DFT results

We ran r²SCAN on sodalite-type Mg4P6N12S and found that its longitudinal e_max is 0.33 C m⁻², its effective d33 along the optimum direction is 1.8 pC/N, its maximum shear piezoelectric response d_shear is 3.0 pC/N, its abs(dh) is 0.0 pC/N, its longitudinal piezoelectric g constant maximised over direction is 26.4 mV m/N and its max. thickness-mode k² is 0.6 %.